formula  space group  case  functional  remark  result
La$_{5}$IrPb$_{2}$  Pbam  (010) face  r2SCAN+rVV10  -  γ$_{surf}$ 1.00 J/m²
scrutinyite (lead dioxide)  -  -  DFT (r2SCAN)  -  real part of the dielectric constant at a wavelength of 633 nm 6.3; absorptive part ε$_{2}$ of the complex permittivity for 633 nm light 2.9
K$_{2}$Hf$_{2}$O$_{5}$  Pnna  -  DFT (r2SCAN)  -  wavenumber of the highest-lying longitudinal polar phonon 773 1/cm
Ta$_{3}$WIr$_{4}$  Pmmm  (001) face, TaIr-terminated, with TaIr and WIr beneath  DFT (r2SCAN)  -  work function 4.72 eV
Co$_{2}$FeSi(100)/monoclinic Al$_{2}$O$_{3}$(100) junction  -  -  r2SCAN+rVV10  -  minimum atom–atom distance between film and substrate 2.05 angstrom; interface dipole 1.05 eV
Mg$_{3}$Ti$_{4}$Co$_{4}$Cu$_{3}$Sb$_{7}$  R3  -  DFT (r2SCAN)  -  ρ$_{calc}$ 6.85 g/cm^3; cohesive energy of the solid 3.87 eV atom⁻¹
Ta$_{2}$Ru$_{3}$  I4/mmm  -  DFT (r2SCAN)  -  free-carrier plasma energy without interband screening 2.95 eV; lowest bare plasma energy over all polarisations 2.09 eV; lowest plasmon frequency 16.24 eV; fraction of incident sunlight absorbed by an opaque specimen 43 %; visible light transmission (VLT) through a 10 nm film 15 %; spectral width of the hyperbolic regime 0.00 eV
CaZn$_{7}$O$_{8}$  P3m1  -  hybrid DFT (HSE06)  -  lattice parameter a 6.644 angstrom; lattice parameter c 5.283 angstrom
TaW$_{7}$  Im-3m  300 K  DFT (r2SCAN)  -  3rd-order/2nd-order force ratio in percent for thermal displacements with classical statistics 7; percent of heat-carrying phonon scattering due to four-phonon processes 9
SiH/Bi$_{2}$Se$_{3}$ vdW heterojunction  -  -  r2SCAN+rVV10  unreliable, as it has next to no gap  areal binding energy 8.60 meV/Å²; interface spacing 2.661 angstrom; interface dipole -0.031 eV
CrSn$_{2}$  I4/mmm  -  LAK  -  enthalpy of formation 0.78 eV atom⁻¹
CaLa$_{2}$NbO$_{6}$  R-3  -  DFT (r2SCAN)  -  Curie–Weiss temperature 4.6 K
film of YRh on GaN(0001)  -  -  r2SCAN with HSE06 band edges  this method failed its lab check  electron Schottky barrier 1.33 eV; hole Schottky barrier 1.82 eV
Pd8InBi2  Immm  -  DFT (r2SCAN)  -  free-carrier plasma energy without interband screening 4.46 eV; lowest bare plasma energy over all polarisations 3.56 eV; −Re(ε)/Im(ε) at a wavelength of 633 nm 0.45; fraction of incident sunlight absorbed by an opaque specimen 35 %; visible light transmission (VLT) through a 10 nm film 26 %; spectral width of the hyperbolic regime 0.00 eV
Zr$_{3}$SnO$_{8}$  P-43m  -  G0W0+BSE  -  binding energy of the lowest Q = 0 exciton 0.694 eV; E$_{opt}$ (first bright exciton) 5.058 eV; refractive index at 589 nm including excitonic effects 2.292
GaZr$_{2}$(PO$_{4}$)$_{3}$  R-3c  -  DFT (r2SCAN)  -  shortest P–O distance 1.53 angstrom; shortest Zr–O distance 2.06 angstrom; shortest Ga–O distance 2.77 angstrom
rock salt calcium selenide  -  N$_\text{Se}$, at the chemical potential limit most favorable to the defect  r2SCAN+rVV10 with HSE06 band edges  -  formation energy (charge +3, Fermi level at VBM) 2.17 eV; formation energy (charge +2, Fermi level at VBM) 1.65 eV; formation energy (charge 0, Fermi level at VBM) 2.13 eV; formation energy (charge -1, Fermi level at VBM) 2.98 eV
HfZrPdZn  P4mm  -  DFT (r2SCAN)  -  V/N 18.3 A^3/atom
Sr$_{2}$RuGaN  P4/mmm  -  DFT (r2SCAN)  -  real part of the dielectric constant at a wavelength of 633 nm -10; absorptive part ε$_{2}$ of the complex permittivity for 633 nm light 13
BaPtF  R-3m  -  DFT (r2SCAN)  -  V/N 23.1 A^3/atom
Cd$_{2}$AsCl$_{2}$  P2$_{1}$/c  Vac$_\text{Cd}$, Wyck. 4e, frac. coords 0.44 0.59 0.24, defect's lowest-energy growth limit  r2SCAN+rVV10 with HSE06 band edges  further charges may be stable  formation energy (charge -2, Fermi level at VBM) 2.73 eV
La$_{2}$CuCoO$_{6}$  P2$_{1}$/c  -  r2SCAN+U  -  300 K effective density of valence-band states N$_{V}$ 2.8e+19 per cm³; energy separation to the next valence band of the same spin 0.00 eV; energy separation between the spin-up and spin-down valence-band maxima 0.16 eV
C$_{4}$H$_{7}$N$_{7}$O$_{4}$  P-1  -  r2SCAN+rVV10  -  average partial charge on carbon by Bader partitioning 1.04 e; average partial charge on hydrogen by Bader partitioning 0.22 e; average partial charge on oxygen by Bader partitioning -0.50 e; average partial charge on nitrogen by Bader partitioning -0.53 e
NbV2Sn  P4/mmm  -  DFT (r2SCAN)  -  shortest Nb–V distance 2.79 angstrom; shortest V–Sn distance 2.79 angstrom
GdDyCu$_{2}$O$_{4}$  P-3m1  -  DFT (r2SCAN)  -  electron band mass 0.93 m_0
Ag$_{6}$I$_{5}$Cl  P3m1  -  r2SCAN+rVV10  -  n(Ag 4d) per atom summed over filled states 9.9; VBM-referenced center of mass of the occupied Ag 4d partial DOS -3.14 eV; n(I 5p) per atom summed over filled states 5.4; VBM-referenced center of mass of the occupied I 5p partial DOS -2.27 eV; n(Cl 3p) per atom summed over filled states 5.6; VBM-referenced center of mass of the occupied Cl 3p partial DOS -3.28 eV
Ag$_{4}$Bi$_{3}$GeTe$_{8}$  R-3m  -  r2SCAN+rVV10  -  centroid of the occupied Ge 4s PDOS (E$_{F}$ = 0) -7.44 eV; n(Ge 4p) per atom summed over filled states 2.2; n(Te 5s) per atom summed over filled states 1.9; centroid of the occupied Te 5s PDOS (E$_{F}$ = 0) -11.14 eV; n(Te 5p) per atom summed over filled states 4.4; centroid of the occupied Te 5p PDOS (E$_{F}$ = 0) -2.73 eV
Ca$_{2}$Sn$_{2}$Bi$_{3}$  C2/m  -  r2SCAN+rVV10  -  average imaginary part of the interband relative permittivity (800–2500 nm) 20
La$_{3}$CoCu  P-1  -  DFT (r2SCAN)  -  44 component of the elastic stiffness tensor in Voigt notation 16.1 GPa; 55 component of the elastic stiffness tensor in Voigt notation 9.5 GPa; 66 component of the elastic stiffness tensor in Voigt notation 11.5 GPa; 14 component of the elastic stiffness tensor in Voigt notation -1.3 GPa; 15 component of the elastic stiffness tensor in Voigt notation 2.7 GPa; 16 component of the elastic stiffness tensor in Voigt notation 1.0 GPa
BiAsSe  Pnma  (001) face, Se-terminated, with Bi and As beneath  r2SCAN+rVV10  -  outward relaxation of surface Se atoms relative to the slab center 0.03 angstrom
Cu$_{3}$Nb$_{7}$O$_{19}$  P6$_{3}$/m  -  r2SCAN+U  -  enthalpy of formation -2.59 eV atom⁻¹
V$_{2}$Ru$_{3}$Ge  Cmmm  -  DFT (r2SCAN)  -  free-carrier plasma frequency 2.71 eV; Fermi-surface rms average of v$_{F}$ 2.88 ×10⁵ m/s; figure of merit ρ$_{0λ}$ 20.1 ×10⁻¹⁶ Ω m²; ω$_{p}$,min 2.15 eV; largest principal plasma frequency 3.24 eV; resistivity × MFP along the best axis 14.3 ×10⁻¹⁶ Ω m²